DFT results

NiSi3P2 [P1] by r2SCAN → elastic constant (C44) 88.5 GPa, elastic constant (C55) 121 GPa, elastic constant (C66) 109 GPa, elastic constant (C14) 7.3 GPa, elastic constant (C15) 4.6 GPa, elastic constant (C16) -13.6 GPa
La2CuGe [P21/m] by r2SCAN → elastic constant (C44) 32.0 GPa, elastic constant (C55) 17.6 GPa, elastic constant (C66) 26.9 GPa, elastic constant (C15) -4.9 GPa, elastic constant (C25) -3.8 GPa, elastic constant (C35) -3.8 GPa
CaCuP4O12 [C2/c] by r2SCAN → elastic constant (C11) 89.6 GPa, elastic constant (C12) 44.0 GPa, elastic constant (C13) 39.9 GPa, elastic constant (C22) 117 GPa, elastic constant (C23) 24.0 GPa, elastic constant (C33) 31.1 GPa
Bi4Te3Se3 [Cm] by r²SCAN+rVV10 and r²SCAN → elastic constant (C11) 32.5 GPa, elastic constant (C12) 15.8 GPa, elastic constant (C13) 19.9 GPa, elastic constant (C22) 77.8 GPa, elastic constant (C23) 22.6 GPa, elastic constant (C33) 72.0 GPa
C14H10O4N2 [P-1] by r²SCAN+rVV10 → elastic constant (C24) 32.2 GPa, elastic constant (C25) 16.4 GPa, elastic constant (C26) 13.1 GPa, elastic constant (C34) 70.2 GPa, elastic constant (C35) 35.9 GPa, elastic constant (C36) 29.8 GPa
K2Sn2Se5 [C2/c] by r²SCAN+rVV10 → elastic constant (C44) 12.9 GPa, elastic constant (C55) 16.9 GPa, elastic constant (C66) 19.0 GPa, elastic constant (C15) -0.9 GPa, elastic constant (C25) 0.7 GPa, elastic constant (C35) -0.7 GPa
Y3Au2Sn4 [C2/m] by r2SCAN → elastic constant (C11) 93.3 GPa, elastic constant (C12) 75.8 GPa, elastic constant (C13) 36.4 GPa, elastic constant (C22) 136 GPa, elastic constant (C23) 48.2 GPa, elastic constant (C33) 129 GPa
In5P3S3 [Pmm2] by r²SCAN+rVV10 and r²SCAN → elastic constant (C11) 94.3 GPa, elastic constant (C12) 14.5 GPa, elastic constant (C13) 31.5 GPa, elastic constant (C22) 85.2 GPa, elastic constant (C23) 30.5 GPa, elastic constant (C33) 55.7 GPa